Simulation summary

Crystal  Space group  Theory  avg. mh* at the G0W0 level [m0]
ordered Ga0.75Al0.25P  No. 121  G₀W₀@r2SCAN, with spin-orbit coupling where it matters, averaged at 300 K, over all directions  0.557